First-principles data

Crystal; Symmetry; System; Functional; Result
La8Ti2Nb2W12O51; P-3; wavelength: 633, thickness: 10; DFT-r2SCAN; "polarization contrast in reflectance at 633 nm 8 points; spectrally averaged (400–700 nm) volume-normalised absorption of a small nanosphere in water 6.2 μm² per μm³; spectrally averaged (700–1350 nm) volume-normalised absorption of a small nanosphere in water 43.6 μm² per μm³; average interband ε2 from 800 to 2500 nm 6.6"
InSb₂O₆; P4₂/mnm; -; r2SCAN+rVV10; "polarization contrast in reflectance at 633 nm 0 points; average interband ε2 from 800 to 2500 nm 2.0; spectrally averaged (700–1350 nm) volume-normalised absorption of a small nanosphere in water 27.4 μm² per μm³; spectrally averaged (400–700 nm) volume-normalised absorption of a small nanosphere in water 5.1 μm² per μm³"
Ba₇Bi₈O₂₄; R32; -; DFT-r2SCAN; "polarization contrast in reflectance at 633 nm 0 points; average interband ε2 from 800 to 2500 nm 1.9; spectrally averaged (700–1350 nm) volume-normalised absorption of a small nanosphere in water 35.3 μm² per μm³; spectrally averaged (400–700 nm) volume-normalised absorption of a small nanosphere in water 8.5 μm² per μm³"